First-principles data

| compound | space group | theory | result |
|---|---|---|---|
| CaLaV2O6 | Pm | r2SCAN+U | hull distance 0.0 meV/atom; density ρ 5.46 g/cm³ |
| K<sub>2</sub>MnPu<sub>2</sub>Se<sub>6</sub> | #12 | r2SCAN+rVV10 | hull distance 63 meV/atom; cohesion energy 4.09 eV atom⁻¹; density ρ 5.54 g/cm³ |